Computed values

We ran r2SCAN on ScRhZnGa (F-43m) and found that its compression modulus is 139 GPa. When BaLaAgTe2S (Cmcm, No. 63) is calculated with r2SCAN+rVV10, the compression modulus is 45 GPa. We ran r2SCAN on nickel gallium germanide (Ni9GaGe2) (P4/mmm, No. 123) and found that its compression modulus is 211 GPa. When La5ON4 (Immm, No. 71) is calculated with r2SCAN, the compression modulus is 131 GPa.